First-principles data

formula; space group; method; remark; mixing energy relative to CuGa2AsSe2 and CuGa2AsS2 in the I-4m2 structure [meV atom⁻¹]
Cu2Ga4As2SeS3; C2; hybrid DFT (HSE06); doubtful: it includes the strain energy of another functional's geometry; 1.024